crystal; symmetry; theory; result
CeSb3S6; No. 11; r2SCAN+rVV10; "mean Bader charge (Ce) 1.87 e; mean Bader charge (Sb) 1.28 e; mean Bader charge (S) -0.95 e"
Sc11GaAl12N24(010) surface; No. 6; r²SCAN; surface energy 1.81 J/m²